DFT results

PBEsol+DMFT run on orthorhombic TiTa2C in Cmmm finished: electronic heat capacity coefficient γ = 6.196 mJ/(mol K²)
PBEsol+DMFT run on delta-NbNi3 finished: electronic heat capacity coefficient γ = 7.720 mJ/(mol K²)
PBEsol+DMFT run on cubic MgRh2Si in Fm-3m finished: electronic heat capacity coefficient γ = 2.544 mJ/(mol K²)
PBEsol+DMFT run on monoclinic Hf2FeCo4Ni2 in C2 finished: electronic heat capacity coefficient γ = 86.346 mJ/(mol K²)
PBEsol+DMFT run on hexagonal Mo3VS8 in P-6m2 finished: electronic heat capacity coefficient γ = 11.95 mJ/(mol K²)
PBEsol+DMFT run on tetragonal TiLiAu in I4mm (remark: not the ground state) finished: electronic heat capacity coefficient γ = 10.581 mJ/(mol K²)
PBEsol+DMFT run on TaNb2Co6Ga3 in Immm finished: electronic heat capacity coefficient γ = 78.54 mJ/(mol K²)
PBEsol+DMFT run on tetragonal YCoAl5 in P4/mmm finished: electronic heat capacity coefficient γ = 4.746 mJ/(mol K²)
PBEsol+DMFT run on BaLa2Fe in R-3m finished: electronic heat capacity coefficient γ = 11.824 mJ/(mol K²)
PBEsol+DMFT run on monoclinic Ni3Ag2In in C2, at 20 GPa finished: electronic heat capacity coefficient γ = 12.822 mJ/(mol K²)
PBEsol+DMFT run on TaV2N in C2/m, (010) surface, 6.5 Å film finished: electronic heat capacity coefficient γ = 9.396 mJ/(mol K²)
PBEsol+DMFT run on hexagonal YPd2Al in P63/mmc, -1% biaxial strain in the (0001) plane finished: electronic heat capacity coefficient γ = 5.012 mJ/(mol K²)